First-principles data

According to DFT (r2SCAN), GdCu3O3 (Im-3) has a formation energy per atom of -1.59 eV atom⁻¹.
According to DFT (r2SCAN), Rb3KMg2F9 (P-3m1) has a formation energy per atom of -3.11 eV atom⁻¹.
When KClO4 (Pnma) is measured, the formation enthalpy is -432.75 kJ/mol (298 K). At the revPBE+D3 level, orthorhombic KClO4 shows a formation energy per atom of -0.67 eV atom⁻¹.
According to r2SCAN+rVV10, Fe2Ga2S5 (P6_3/mmc) has a formation energy per atom of -0.66 eV atom⁻¹.
At the r2SCAN+rVV10 level, LaMnInSe3 (Pnma) shows a formation energy per atom of -1.34 eV atom⁻¹.
At the r2SCAN+rVV10 level, Au2SiTe4 (I-42m) shows a formation energy per atom of 0.02 eV atom⁻¹.
At the DFT (r2SCAN) level, Ti4CuN2 (Cmcm) shows a formation energy per atom of -1.25 eV atom⁻¹.
According to DFT (r2SCAN), La3AuGe3 (Imm2) has a formation energy per atom of -0.91 eV atom⁻¹.
According to r2SCAN+rVV10, Y6InSe5 (C2/m) has a formation energy per atom of -1.81 eV atom⁻¹.
According to DFT (r2SCAN), LiPuSe2 (R-3m) has a formation energy per atom of -1.76 eV atom⁻¹.
At the mBEEF level, NdPd2Pb2 (I4/mmm) (remark: not the ground state; doubtful) shows a formation energy per atom of -0.60 eV atom⁻¹.
According to DFT (LDA), Au2HgSiSSe3 (Cm) (remark: doubtful: it includes the strain energy of another functional's geometry) has a formation energy per atom of -0.10 eV atom⁻¹.
According to DFT (r2SCAN), Ag2V2O7 (Fdd2) has a formation energy per atom of -1.62 eV atom⁻¹.
According to DFT (LDA), CdZn2S3 (P31m) (remark: doubtful: it includes the strain energy of another functional's geometry) has a formation energy per atom of -0.80 eV atom⁻¹.
At the DFT (r2SCAN) level, B2Al2N3As (Pmm2) shows a formation energy per atom of -0.56 eV atom⁻¹.
Measurements on CaSeO4 (phase not stated) find a formation enthalpy of -265.25 kcal/mol (298 K). According to DFT (r2SCAN), CaSeO4 (Cmcm) has a formation energy per atom of -1.81 eV atom⁻¹.
According to DFT (r2SCAN), Ca2Au7Ge (P-4m2) has a formation energy per atom of -0.43 eV atom⁻¹.
At the DFT (r2SCAN) level, Zr4Fe2In5 (P2/m) shows a formation energy per atom of -0.32 eV atom⁻¹.
At the r2SCAN+rVV10 level, PbSnO2 (Pmmn) shows a formation energy per atom of -1.13 eV atom⁻¹.
According to DFT (r2SCAN), Co3Bi (I4/mmm) has a formation energy per atom of 0.51 eV atom⁻¹.
At the hybrid DFT (HSE06) level, Nb6AlSnC2 (Fm-3m) (remark: doubtful: it includes the strain energy of another functional's geometry) shows a formation energy per atom of -0.24 eV atom⁻¹.
According to DFT (r2SCAN), NiGe (P6/mmm) has a formation energy per atom of -0.17 eV atom⁻¹.
According to r2SCAN+rVV10, Sr2Cu3 (P-3m1) has a formation energy per atom of -0.04 eV atom⁻¹.
According to DFT (PBEsol), MnZnF4 (P-1) (remark: not the ground state) has a formation energy per atom of -2.26 eV atom⁻¹.
At the SCAN level, Ti4RuPd (P4/mmm) (remark: doubtful: it includes the strain energy of another functional's geometry) shows a formation energy per atom of -0.58 eV atom⁻¹.
At the r2SCAN+rVV10 level, C6H4Cl3CsN2O3 (P2_1/m) shows a formation energy per atom of -0.60 eV atom⁻¹.
In the lab, YbBr3 (R-3) shows a formation enthalpy of -775 kJ/mol (298 K). According to r2SCAN+rVV10, YbBr3 (C2/m) has a formation energy per atom of -1.87 eV atom⁻¹.
According to DFT (r2SCAN), ScTi2B2N2 (P-3m1) has a formation energy per atom of -1.65 eV atom⁻¹.
According to GAM, Mn8Ga (I4/mmm) (remark: doubtful: a missing or small moment may come from starting with too little spin, or none) has a formation energy per atom of 0.46 eV atom⁻¹.
According to DFT (r2SCAN), Mg2Ta2O5 (C2/m) has a formation energy per atom of -2.76 eV atom⁻¹.
At the DFT (r2SCAN) level, Mg2Mn2C3 (C2/m) shows a formation energy per atom of 0.16 eV atom⁻¹.
At the MACE-MPA-0 (machine-learned potential) level, Ti4Ag3AuHg8 (I4/mmm) shows a formation energy per atom of 0.07 eV atom⁻¹.